- Rh₄PdGa₅ (P4/mmm): DFT (r2SCAN) formation energy relative to the convex hull 28 meV per atom, cohesive energy Ec 4.69 eV/atom, DOS at EF 0.32 per eV per atom, bare linear specific-heat coefficient γb 7.6 mJ/(mol K²), mass density 10.46 g/cc